{"formula": "CaAs2O6", "sg": "C2/c", "xc": "r²SCAN", "volume of the conventional unit cell [Å³]": 1158, "number of atoms in the cell": 72, "volume per atom [Å³]": 16.08}
{"formula": "Zr4SiGe3", "sg": "Pm", "xc": "PET-MAD-S 1.6 (machine-learned potential)", "cell volume V [Å³]": 148.6, "number of formula units Z": 1}
{"formula": "LuScSi", "sg": "I4/mmm", "xc": "rMS-RPBEl", "conventional cell volume (Z = 4) [Å³]": 263.7}
{"formula": "Mn5V4O12", "sg": "C2/c", "xc": "r2SCAN+U", "volume of the unit cell (Z = 4) [Å³]": 935.8}
{"formula": "Ba2PdO3", "sg": "Immm", "xc": "r²SCAN", "cell volume [Å³]": 210.2, "number of atoms in the cell": 12}
{"formula": "ZrGe2C3", "sg": "Imm2", "xc": "LDA", "unit cell volume [Å³]": 154.6, "number of formula units Z": 2}
{"formula": "KBe2AlO4", "sg": "P-3m1", "xc": "r²SCAN", "volume of the conventional unit cell (8 atoms) [Å³]": 71.76}
{"formula": "B2 AuZn", "xc": "RPBE", "volume of the conventional unit cell (Z = 1) [Å³]": 33.46}